YAu on Si(001) | r2SCAN with HSE06 band edges (remark: this method failed its lab check) | φ<sub>Bn</sub> 0.07 eV | φ<sub>Bp</sub> 1.05 eV
Ta(110) on CaF2(110) (fluorite structure) | r2SCAN+rVV10 with HSE06 band edges | φ<sub>Bn</sub> 2.70 eV
CuZn(110) on a La<sub>2</sub>SiO<sub>5</sub>(100) substrate | r2SCAN+rVV10 with HSE06 band edges | φ<sub>Bn</sub> 2.96 eV
Mg(10-11) contact on CdCN<sub>2</sub>(01-12) | r2SCAN+rVV10 with HSE06 band edges (remark: this method failed a lab check: a barrier's change between two metals on one substrate) | φ<sub>Bn</sub> 1.61 eV | φ<sub>Bp</sub> 1.99 eV
In(101) on a SrF<sub>2</sub>(111) substrate | r2SCAN+rVV10 with HSE06 band edges | φ<sub>Bn</sub> 3.16 eV
Ir on BeTe(110) | r2SCAN with HSE06 band edges (remark: this method failed a lab check: a barrier's change between two contacts on one III–V crystal; this method failed a lab check: a barrier's change between two nitrides or other such compounds on Si or Ge) | φ<sub>Bn</sub> 1.44 eV | φ<sub>Bp</sub> 0.973 eV
Ni<sub>2</sub>Si(100) contact on SrWO<sub>4</sub>(112) | r2SCAN+rVV10 with HSE06 band edges (remark: this method failed a lab check: a barrier's change between two metals on one substrate) | φ<sub>Bn</sub> 1.27 eV | φ<sub>Bp</sub> 4.67 eV
RhSi(100) contact on monoclinic HfO<sub>2</sub>(11-1) | r2SCAN+rVV10 with HSE06 band edges (remark: this method failed a lab check: a barrier's change between two metals on one substrate) | φ<sub>Bn</sub> 1.69 eV | φ<sub>Bp</sub> 3.98 eV
N in place of Si at the interface of Ti5Si3(0001) on Si(111), 1.95×10¹⁴ per cm² | HSE (remark: another sort of site lies lower; a lone dopant may differ; an idealized interface; the same calculation in r2SCAN failed its lab check) | n-type SBH 0.56 eV | barrier height for hole injection from the contact 0.60 eV
Pb(110) contact on CoO(100) | r2SCAN+rVV10 with HSE06 band edges (remark: this method failed a lab check: a barrier's change between two metals on one substrate) | φ<sub>Bn</sub> 2.04 eV | φ<sub>Bp</sub> 1.57 eV
1L-WS<sub>2</sub> with a Tm<sub>0.8</sub>Y<sub>0.2</sub>O<sub>1.5</sub> overlayer | r2SCAN with hybrid band edges (remark: a learned potential made the glass; this method failed its lab check; 4f levels left out) | CBM of Tm<sub>0.8</sub>Y<sub>0.2</sub>O<sub>1.5</sub> relative to WS<sub>2</sub> 3.063 eV | VBM of WS<sub>2</sub> relative to Tm<sub>0.8</sub>Y<sub>0.2</sub>O<sub>1.5</sub> 0.546 eV
ScAl<sub>3</sub>(100) contact on MgH<sub>2</sub>(100) | r2SCAN+rVV10 with HSE06 band edges (remark: this method failed a lab check: a barrier's change between two metals on one substrate) | φ<sub>Bn</sub> 1.38 eV | φ<sub>Bp</sub> 3.50 eV